Crystal; Symmetry; Theory; Resistivity times mean free path along worst axis [×10⁻¹⁶ Ω m²]
vulcanite cupric telluride; -; r2SCAN+rVV10; 170
Mo2 Rh1 Ta6; C2/m; DFT (r2SCAN); 21.5
Co3RhSb4; P2/m; DFT (r2SCAN); 20.2
Ag3 Ga8 In3; Immm; DFT (r2SCAN); 16.2